Simulation summary

Crystal	Symmetry	Functional	Remark	Result
Fe2Co3Ni3	P-4m2, #115	EAM (force field)	-	volume of the unit cell (8 atoms) 89.42 Å³
hexagonal close-packed lutetium	-	optB88-vdW	-	cell volume V 56.30 Å³; number of atoms in the cell 2
La3Rh4Sn4	Immm	PET-OMAD-S (machine-learned potential)	doubtful: it relaxed to a cell whose proportions differ from the given one's by over 8%	unit cell volume 497.3 Å³; number of atoms in the cell 22
KAcMnWO6	Pc, #7	HSE06	-	conventional cell volume (Z = 2) 264.8 Å³
SrMgSnF6	Pmn21, #31	r²SCAN+rVV10	-	unit cell volume (Z = 2) 266.4 Å³
Li3AuNb8O22	P1, #1	r²SCANh	-	unit cell volume (Z = 1) 413.4 Å³; volume per atom 12.16 Å³
ordered Sr0.5Ca0.5TiO3	I-42m, #121	PBEsol	-	unit cell volume 228.9 Å³; number of atoms in the cell 20
ordered MgTe0.6Se0.4	I-4m2, #119	r²SCAN	-	volume of the conventional unit cell 612.0 Å³; number of atoms in the cell 20
TaCu	R-3m, #166	PET-MAD-S 1.6 (machine-learned potential)	-	unit-cell volume (hexagonal axes, 6 atoms) 91.33 Å³
TaNbPd6	P21/m	r²SCAN	-	unit cell volume 244.9 Å³; number of formula units Z 2
ordered In0.75Ga0.25Se	P3m1, #156	PET-MAD-S 1.6+D3(BJ) (machine-learned potential)	-	unit cell volume (8 atoms) 225.3 Å³; volume per atom 28.16 Å³
Zn3Al4O9	C2/m	HSE06	-	volume of the unit cell (32 atoms) 283.2 Å³